Crystal; Symmetry; experimental value; Functional; Remark; Formation energy [eV atom⁻¹]
rhombohedral Fe₆TeO₁₂; R3̄; -; r²SCAN; -; -1.50
Rb(NH3)2F; C2/c; -; r²SCAN; -; -0.83
hauerite (MnS2); Pa-3; formation enthalpy -0.773 eV/atom (298 K); PBE0; -; -0.78
rhombohedral Cu₃AgAl₄O₈; R3̄m; -; DFT-LDA; doubtful: it includes the strain energy of another functional's geometry; -2.30
trigonal Cu₂FeF₉; P3̄m1; -; r2SCAN+U; -; -1.90
tetragonal Zn₇Mn₉S₁₆; P4̄; -; r²SCAN; -; -1.05
orthorhombic Rb₆Cu₃MnTa₂Se₄S₈; Fddd; -; r²SCAN; -; -1.14
monoclinic B₄N₂PBi; Cm; -; PET-OMat-S (machine-learned potential); -; 0.07
rhombohedral CsGeCl3; R3m; -; vdW-DF-cx; -; -1.52
tetragonal BaCuSF; P4/nmm; -; BLYP; -; -2.12
ThSn2O6; Pca21; -; r²SCAN; -; -2.60
cubic Ba₆Sr₂Pt; Fm3̄m; -; r²SCAN; -; -0.26